Calculated properties

According to r2SCAN meta-GGA, intermetallic Zr4IrAu [No. 216] has a net spin magnetic moment including spin–orbit interaction of 0.50 μB per formula unit.